Computed values

compound, space group, theory, result
K2Ag2HfTe4, C222, r2SCAN+rVV10, mean Bader basin volume (K) 23.7 Å³; mean Bader basin volume (Ag) 24.2 Å³; mean Bader basin volume (Hf) 16.5 Å³; mean Bader basin volume (Te) 46.1 Å³
MgCo6As3P, Amm2, r2SCAN meta-GGA, mean Bader basin volume (Mg) 5.5 Å³; mean Bader basin volume (Co) 11.1 Å³; mean Bader basin volume (As) 16.5 Å³; mean Bader basin volume (P) 15.3 Å³